First-principles data

We ran DFT (PBEsol) on EuNaS2 in R-3m and found that its current-weighted electron mean free path at 300 K is 4.6 nm and its current spin polarization (majority spin positive) is 100 %.

We ran DFT (PBEsol) on FeNiPt2 in P4/mmm and found that its current-weighted electron mean free path at 300 K is 37 nm and its current spin polarization (majority spin positive) is 84 %.

We ran DFT (PBEsol) on CoPd7 in I4/mmm and found that its current-weighted electron mean free path at 300 K is 31 nm and its current spin polarization (majority spin positive) is 71 %.

When Ba2O4Sc in I4/mmm is calculated with DFT (PBEsol), the current-weighted electron mean free path at 300 K is 2.1 nm and the current spin polarization (majority spin positive) is -100 %.